First-principles data

crystal, space group, system, functional, remark, result
Cd5CoLa, "P4/mmm, no. 123", -, WC, -, N(E) within ~0.2 eV of EF 1.036 states/eV per atom; electron spin polarization in an energy window around EF -20.71 %; maximum atom-resolved spin moment 1.068 μB
WFeMn2O6, "P1, no. 1", -, r2SCAN+U+rVV10, -, maximum atomic magnetic moment μ_max 4.15 μB; magnetic polarization J 0.00 T; E(lowest non-FM order) − E(FM) -28 meV per magnetic atom
ZnCuLa2, "Pmm2, no. 25", -, hybrid DFT (HSE06), doubtful: it includes the strain energy of another functional's geometry, formation enthalpy -0.19 eV per atom
Tl2BrCl, "Fm-3m, no. 225", -, r2SCAN+rVV10, -, average volume per atom 29.1 Å3/atom
W4SeTe7, "Pm, no. 6", -, DFT (LDA), -, "calculated direct gap Eg,dir 0.839 eV"
SrV4O10, Cm, -, r2SCAN+U and HSE06, -, elastic constant C11 178 GPa; elastic constant C12 89.0 GPa; elastic constant C13 57.4 GPa; elastic constant C22 269 GPa; elastic constant C23 69.6 GPa; elastic constant C33 107 GPa
CuGeTeO6, "C2/c, no. 15", -, r2SCAN+U, -, Te 5s PDOS per atom integrated over occupied states 0.7; occupied Te 5s band center relative to the valence band maximum -9.72 eV; Te 5p PDOS per atom integrated over occupied states 1.3; occupied Te 5p band center relative to the valence band maximum -5.42 eV; O 2p PDOS per atom integrated over occupied states 5.0; occupied O 2p band center relative to the valence band maximum -2.71 eV
InSbSe, "Cm, no. 8", "selenium-site arsenic, lattice site 2a (0.42 0 0.74), growth environment most favourable for its incorporation", r2SCAN+rVV10 with HSE06 band edges, -, midgap formation energy 0.64 eV
AlInMg2, "I4/mmm, no. 139", -, DFT (r2SCAN), -, In 5s partial density of states at the Fermi level per eV per In atom 0.087; In 5p partial density of states at the Fermi level per eV per In atom 0.41; Al 3p partial density of states at the Fermi level per eV per Al atom 0.45
RbFe3Se2O14H6, "R-3m, no. 166", -, r2SCAN+U and HSE06, -, highest polar LO phonon frequency 3618 cm^-1
amorphous 62ZnO·20WO3·18GeO2, -, -, r2SCAN+rVV10, a learned potential made the glass; this method failed its lab check; its conductivities tend to be low, Allen–Feldman thermal conductivity κAF at T = 600 K 0.724 W m-1 K-1
wadsleyite (Mg2SiO4), Imma, -, DFT (r2SCAN), -, elastic constant C11 371 GPa; elastic constant C12 72.0 GPa; elastic constant C13 98.9 GPa; elastic constant C22 371 GPa; elastic constant C23 101 GPa; elastic constant C33 272 GPa
Mo6Ta, "R-3, no. 148", -, DFT (r2SCAN), -, electric field gradient (EFG) Vzz at tantalum nuclei 2.93 ×10²¹ V/m²; Ta-site field-gradient asymmetry parameter 0.00; absolute value of the nuclear quadrupole coupling constant of tantalum 225 MHz; highest ν_NQR(Ta) 48.2 MHz; electric field gradient (EFG) Vzz at molybdenum nuclei -1.04 ×10²¹ V/m²; Mo-site field-gradient asymmetry parameter 0.21
YLa2Ag, "P4/mmm, no. 123", -, hybrid DFT (HSE06), doubtful, avg. Fermi velocity vF 3.109 10⁵ m/s
Ga3RhLa3, "C2/m, no. 12", -, DFT (r2SCAN), -, formation enthalpy -0.74 eV per atom
copper germanate, "R-3, no. 148", -, DFT (r2SCAN), -, √⟨u²⟩ per Cartesian component for Cu at 0 K 0.042 Å; √⟨u²⟩ per Cartesian component for Ge at 0 K 0.037 Å; √⟨u²⟩ per Cartesian component for O at 0 K 0.060 Å